Simulation summary

Mg2CoTa2O8 (C2/c) / r2SCAN+U / average phonon frequency of the Mg atoms: 334 cm⁻¹ / average phonon frequency of the Co atoms: 198 cm⁻¹ / average phonon frequency of the Ta atoms: 182 cm⁻¹ / average phonon frequency of the O atoms: 465 cm⁻¹
Ca6Te5 (C2/m) / r2SCAN+rVV10 / average phonon frequency of the Ca atoms: 152 cm⁻¹ / average phonon frequency of the Te atoms: 93 cm⁻¹
Ni2Ge3O8 (C2/m) / r2SCAN+U / average phonon frequency of the Ni atoms: 220 cm⁻¹ / average phonon frequency of the Ge atoms: 285 cm⁻¹ / average phonon frequency of the O atoms: 508 cm⁻¹
CaBiSbO6 (P-31c) / r2SCAN / average phonon frequency of the Ca atoms: 196 cm⁻¹ / average phonon frequency of the Bi atoms: 157 cm⁻¹ / average phonon frequency of the Sb atoms: 231 cm⁻¹ / average phonon frequency of the O atoms: 438 cm⁻¹
Ba4InSbO8 (Cmmm) / r2SCAN / average phonon frequency of the Ba atoms: 105 cm⁻¹ / average phonon frequency of the In atoms: 183 cm⁻¹ / average phonon frequency of the Sb atoms: 244 cm⁻¹ / average phonon frequency of the O atoms: 355 cm⁻¹
Sr4RuO6 (R-3c) / r2SCAN / average phonon frequency of the Sr atoms: 146 cm⁻¹ / average phonon frequency of the Ru atoms: 248 cm⁻¹ / average phonon frequency of the O atoms: 365 cm⁻¹
Na2Er2B2TeO10 (P2_1/c) / r2SCAN / average phonon frequency of the Na atoms: 168 cm⁻¹ / average phonon frequency of the Er atoms: 144 cm⁻¹ / average phonon frequency of the B atoms: 902 cm⁻¹ / average phonon frequency of the Te atoms: 263 cm⁻¹ / average phonon frequency of the O atoms: 483 cm⁻¹
phenacite (beryllium silicate) / r2SCAN / average phonon frequency of the Be atoms: 667 cm⁻¹ / average phonon frequency of the Si atoms: 600 cm⁻¹ / average phonon frequency of the O atoms: 564 cm⁻¹
BaCuInSe3 (Cmcm) / r2SCAN+rVV10 / average phonon wavenumber: 113 cm⁻¹ / ΘD from the first moment of the phonon DOS: 216 K / width of the largest phonon bandgap: 0 cm⁻¹ / zero-point energy: 20.9 meV per atom / specific isochoric heat capacity cv at T = 298 K: 0.263 J/(g K)
alpha-yttrium disilicate / r2SCAN / average phonon frequency of the Y atoms: 181 cm⁻¹ / average phonon frequency of the Si atoms: 589 cm⁻¹ / average phonon frequency of the O atoms: 493 cm⁻¹
CaV2O6 (C2/c) / r2SCAN / average phonon frequency of the Ca atoms: 214 cm⁻¹ / average phonon frequency of the V atoms: 405 cm⁻¹ / average phonon frequency of the O atoms: 426 cm⁻¹
TbFe(CN)6·4H2O (Cmcm) / r2SCAN+rVV10 / average phonon frequency of the Tb atoms: 133 cm⁻¹ / average phonon frequency of the Fe atoms: 340 cm⁻¹ / average phonon frequency of the C atoms: 714 cm⁻¹ / average phonon frequency of the O atoms: 376 cm⁻¹ / average phonon frequency of the N atoms: 549 cm⁻¹ / average phonon frequency of the H atoms: 1661 cm⁻¹
Y2Cu2In (P4/mbm) / r2SCAN / average phonon frequency of the Y atoms: 125 cm⁻¹ / average phonon frequency of the Cu atoms: 130 cm⁻¹ / average phonon frequency of the In atoms: 93 cm⁻¹
YbNiSi2 (Cmcm) / r2SCAN / average phonon frequency of the Yb atoms: 99 cm⁻¹ / average phonon frequency of the Ni atoms: 209 cm⁻¹ / average phonon frequency of the Si atoms: 289 cm⁻¹
Sc5Te3 (P6_3/mcm) / r2SCAN / average phonon frequency of the Sc atoms: 178 cm⁻¹ / average phonon frequency of the Te atoms: 119 cm⁻¹
Li3BO3 (P21/c) / r2SCAN / average phonon frequency of the Li atoms: 433 cm⁻¹ / average phonon frequency of the B atoms: 900 cm⁻¹ / average phonon frequency of the O atoms: 482 cm⁻¹
PbNiIO6 (P312) / r2SCAN / average phonon frequency of the Pb atoms: 68 cm⁻¹ / average phonon frequency of the Ni atoms: 295 cm⁻¹ / average phonon frequency of the I atoms: 259 cm⁻¹ / average phonon frequency of the O atoms: 435 cm⁻¹
Ba4In2Se2S5 (P4/mbm) / r2SCAN+rVV10 / average phonon frequency of the Ba atoms: 86 cm⁻¹ / average phonon frequency of the In atoms: 131 cm⁻¹ / average phonon frequency of the Se atoms: 124 cm⁻¹ / average phonon frequency of the S atoms: 206 cm⁻¹